Co7NiSi16 (Fm-3m), P interstitial (P_i)
functional: r2SCAN
change of the cell's net moment with one P atom added: 0.00 μB